Computed values

Calculations on MgV₈O₂₀ [Pm] with r2SCAN+U+rVV10 yield a cell volume V (Z = 1) of 355.2 Å³.
Calculations on AgCrP₂S₆ (silver chromium thiophosphate) [P312] with r2SCAN meta-GGA yield a cell volume V (Z = 1) of 203.8 Å³.
With DFT-LDA, we obtain for orthorhombic perovskite silver metaniobate [Pbcm] a cell volume V of 464.0 Å³ and a number of formula units Z of 8.
With r2SCAN meta-GGA, we obtain for LiZnAsO₄ [Pnma] a cell volume V of 304.1 Å³, a number of atoms in the cell of 28 and a volume per atom of 10.86 Å³.
Calculations on Pb₃WO₆ [R3] with r2SCAN+rVV10 yield a cell volume V (hexagonal axes, Z = 3) of 459.9 Å³.
Calculations on SbGa2AlN4 [P-42m] with PET-MAD-S 1.6 (machine-learned potential) yield a cell volume V (8 atoms) of 101.0 Å³ and a volume per atom of 12.62 Å³.
With r2SCAN+U, we obtain for Mo2O5 [C2/c] a cell volume V (28 atoms) of 325.4 Å³ and a volume per atom of 11.62 Å³.
With r2SCAN meta-GGA, we obtain for Ga8BiAs7 [F-43m] a cell volume V (Z = 4) of 1524 Å³.
Calculations on AsSe₃S₂F [P1] with r2SCAN+D3(BJ) yield a cell volume V (Z = 1) of 175.3 Å³.
Calculations on Sm(SeO₃)Cl [Pnma] with r2SCAN meta-GGA yield a cell volume V of 470.4 Å³ and a number of atoms in the cell of 24.
With DFT (PBEsol), we obtain for β-PtAl a cell volume V of 28.59 Å³ and a number of formula units Z of 1.
With r2SCAN meta-GGA, we obtain for V₆CoRu [Pm3̄] a cell volume V of 102.8 Å³, a number of atoms in the cell of 8 and a volume per atom of 12.85 Å³.
With MACE-MPA-0 (machine-learned potential), we obtain for GaScN₂ [P3m1] a cell volume V of 52.35 Å³, a number of formula units Z of 1 and a volume per atom of 13.09 Å³.
Calculations on WGeSi [I4mm] with SevenNet-l3i5 (machine-learned potential) yield a cell volume V (6 atoms) of 86.98 Å³.
With DFT-LDA, we obtain for SnF₂ (tin difluoride) [P4₁2₁2] a cell volume V of 189.0 Å³ and a number of atoms in the cell of 12.
With SevenNet-l3i5 (machine-learned potential), we obtain for Mg₄SnSiO₈ [P3m1] a cell volume V (14 atoms) of 163.3 Å³.
With r2SCANh+SOC, we obtain for BeZn₄Se₄Te [Cm] a cell volume V of 451.2 Å³, a number of atoms in the cell of 20 and a volume per atom of 22.56 Å³.
With r2SCAN+rVV10, we obtain for Mg₄Te₃Se [P4̄m2] a cell volume V of 251.6 Å³ and a number of formula units Z of 1.
Calculations on K2CaPbF6 [P21/c] with r2SCAN meta-GGA yield a cell volume V (Z = 2) of 360.0 Å³.
With r2SCAN meta-GGA, we obtain for Sc₃MoRu₄ [P4/mmm] a cell volume V of 126.9 Å³ and a number of atoms in the cell of 8.
With HSE06 hybrid DFT, we obtain for MnCo2Al3 [P4/mmm] (remark: doubtful) a cell volume V (Z = 1) of 74.45 Å³.
With HSE06 hybrid DFT, we obtain for NbTaW₄ [Cmmm] a cell volume V of 197.0 Å³ and a number of formula units Z of 2.
With GFN1-xTB (tight binding), we obtain for β-silver monoiodide [P6₃mc] a cell volume V of 143.9 Å³ and a number of atoms in the cell of 4.
With DFT-LDA, we obtain for BaPtSi₃ [I4mm] a cell volume V (Z = 2) of 189.6 Å³.
With MACE-MPA-0 (machine-learned potential), we obtain for EuZn₂PAs [P3m1] a cell volume V of 104.7 Å³ and a number of atoms in the cell of 5.
With DFT (PBEsol), we obtain for Sc₃ZnAlIn [I4/mmm] a cell volume V of 467.8 Å³ and a number of atoms in the cell of 24.
Calculations on ScSbSe [I4/mmm] with DFT-LDA yield a cell volume V (12 atoms) of 263.1 Å³.
Calculations on HfZr₂N₃ [P2₁/m] with PET-OMat-S (machine-learned potential) yield a cell volume V (12 atoms) of 143.8 Å³.
With r2SCAN meta-GGA, we obtain for SrGePN3 [Pna21] a cell volume V of 326.2 Å³, a number of formula units Z of 4 and a volume per atom of 13.59 Å³.
With PET-MAD-S 1.6 (machine-learned potential), we obtain for TiW3 [P4/mmm] a cell volume V of 64.20 Å³ and a number of atoms in the cell of 4.
With r2SCAN+U+rVV10, we obtain for Cu₄GeSi₃O₁₂ [Pmm2] a cell volume V of 225.8 Å³ and a number of formula units Z of 1.
With r2SCAN meta-GGA, we obtain for ScPt₂Sn₂ [P2₁/m] a cell volume V of 206.4 Å³, a number of atoms in the cell of 10 and a volume per atom of 20.64 Å³.